Calculated properties

## C14H10MnN6O4 (Cc)
r²SCAN+rVV10 results
energy above hull: 244 meV/atom
cohesive energy: 5.24 eV/atom
density: 1.60 g/cm³

## triclinic SbCl2F5 (P-1)
r²SCAN+rVV10 results
energy above hull: 40 meV/atom
cohesive energy: 3.07 eV/atom
density: 3.07 g/cm³
formation energy with spin-orbit coupling: -1.835 eV/atom

## monoclinic Y2HoRb3Te6 (C2/m)
r²SCAN+rVV10 results
remark: 4f levels left out
energy above hull: 0.0 meV/atom
density: 5.16 g/cm³
formation energy with spin-orbit coupling: -1.641 eV/atom

## hexagonal K2Pb3C3O9F2 (P63/mmc)
r²SCAN+rVV10 results
energy above hull: 2 meV/atom
cohesive energy: 5.11 eV/atom
density: 5.51 g/cm³
formation energy with spin-orbit coupling: -1.809 eV/atom

## monoclinic CaB3O7H3 (P21/c)
r2SCAN results
energy above hull: 0.0 meV/atom
cohesive energy: 5.69 eV/atom
density: 2.57 g/cm³

## Sr2H3I (P-3m1)
r2SCAN results
energy above hull: 2 meV/atom
cohesive energy: 2.99 eV/atom
density: 4.25 g/cm³
formation energy with spin-orbit coupling: -1.009 eV/atom

## Co2Ti3W(PO4)6 (R3)
r²SCAN+U results
energy above hull: 25 meV/atom
density: 3.79 g/cm³

## Rb4NaPu3O12 (C2/m)
r²SCAN+U results
energy above hull: 0.0 meV/atom
density: 6.63 g/cm³

## orthorhombic Mn2LuO5 (Pbam)
r²SCAN+U results
energy above hull: 0.0 meV/atom
density: 7.10 g/cm³
expt.: density 7.05 g/cm³ (X-ray)

## monoclinic VInZnF6 (C2)
r²SCAN+U results
energy above hull: 49 meV/atom
density: 3.92 g/cm³

## Cs3MnCl7 (P4/mbm)
r²SCAN+U+rVV10 results
energy above hull: 30 meV/atom
density: 3.43 g/cm³

## monoclinic C13H19NO4S (P21)
r²SCAN+rVV10 results
energy above hull: 197 meV/atom
cohesive energy: 4.57 eV/atom
density: 1.53 g/cm³

## orthorhombic CrMnMg14O16 (Pmmm)
r²SCAN+U results
energy above hull: 48 meV/atom
density: 3.83 g/cm³

## monoclinic InAc2NaTe4 (P2/m)
r²SCAN+rVV10 results
energy above hull: 67 meV/atom
cohesive energy: 4.11 eV/atom
density: 6.03 g/cm³
formation energy with spin-orbit coupling: -1.418 eV/atom

## monoclinic Sn2Sr6O (P21/c)
r2SCAN results
energy above hull: 69 meV/atom
cohesive energy: 3.36 eV/atom
density: 4.38 g/cm³
formation energy with spin-orbit coupling: -1.126 eV/atom

## jarosite (KFe3S2O14H6)
r²SCAN+U results
energy above hull: 0.0 meV/atom
density: 3.12 g/cm³
expt.: density 3.1 g/cm³ (jarosite)

## orthorhombic RbNpO5C (Pmn21)
r²SCAN+U results
energy above hull: 0.0 meV/atom
density: 4.84 g/cm³

## Zr4O5N2 (I4cm)
r2SCAN results
energy above hull: 1 meV/atom
cohesive energy: 7.36 eV/atom
density: 5.97 g/cm³

## orthorhombic TiRb3F8 (Cmcm)
r2SCAN results
energy above hull: 33 meV/atom
cohesive energy: 4.29 eV/atom
density: 3.34 g/cm³

## monoclinic AgSeO4 (C2/c)
r2SCAN results
energy above hull: 19 meV/atom
cohesive energy: 3.27 eV/atom
density: 4.48 g/cm³

## Yb2WO6 (P2/c)
r2SCAN results
energy above hull: 0.0 meV/atom
cohesive energy: 6.30 eV/atom
density: 9.64 g/cm³
formation energy with spin-orbit coupling: -3.091 eV/atom

## orthorhombic C5H5NO4S (P212121)
r²SCAN+rVV10 results
energy above hull: 194 meV/atom
cohesive energy: 4.88 eV/atom
density: 1.93 g/cm³

## Rb3AuF7 (P4/mbm)
r2SCAN results
energy above hull: 23 meV/atom
cohesive energy: 3.27 eV/atom
density: 4.83 g/cm³
formation energy with spin-orbit coupling: -2.208 eV/atom

## rhombohedral PuBiNa2O6 (R3)
r2SCAN results
energy above hull: 49 meV/atom
cohesive energy: 4.48 eV/atom
density: 6.92 g/cm³
formation energy with spin-orbit coupling: -2.019 eV/atom